With DFT-PBE, we obtain for TiTaN2 (P4/mmm) a unit cell volume (Z = 1) of 41.00 Å³ and a volume per atom of 10.25 Å³.

With GAM, we obtain for Sc2SbTe (R-3m) a unit cell volume (hexagonal axes) of 313.9 Å³ and a number of atoms in the cell of 12.

With DFT (r2SCAN), we obtain for Fe7Rh (Im-3m) a unit cell volume (16 atoms) of 194.4 Å³ and a volume per atom of 12.15 Å³.

Calculations on NbIrCo4 (F-43m) with PET-OMat-S (machine-learned potential) yield a unit cell volume of 298.6 Å³, a number of formula units Z of 4 and a volume per atom of 12.44 Å³.

With DFT-PBEsol, we obtain for Cs2AlGaC4O12 (P-1) (remark: doubtful: it relaxed to a cell whose proportions differ from the given one's by over 8%) a unit cell volume of 265.7 Å³, a number of formula units Z of 1 and a volume per atom of 13.29 Å³.

With DFT-PBE, we obtain for Ta2MoB2 (P4/mbm) a unit cell volume (Z = 2) of 122.4 Å³.

Calculations on K2CdCl2Br2 (I4/mmm) with SOGGA yield a unit cell volume (Z = 2) of 432.3 Å³.

Calculations on PdAuBi8 (C222) with PET-OMat-S (machine-learned potential) yield a unit cell volume of 590.0 Å³ and a number of atoms in the cell of 20.

With DFT-PBEsol, we obtain for Cu2O (Pn-3m) a unit cell volume of 75.80 Å³, a number of atoms in the cell of 6 and a volume per atom of 12.63 Å³.

Calculations on Ba2UCdO6 (Fm-3m) with DFT (r2SCAN) yield a unit cell volume (Z = 4) of 649.5 Å³ and a volume per atom of 16.24 Å³.

Calculations on Ca6ZrO8 (Fm-3m) with hybrid DFT (HSE06) yield a unit cell volume of 870.0 Å³ and a number of atoms in the cell of 60.

With PBE+D3(BJ), we obtain for InBP2 (P3m1) a unit cell volume (12 atoms) of 189.1 Å³ and a volume per atom of 15.76 Å³.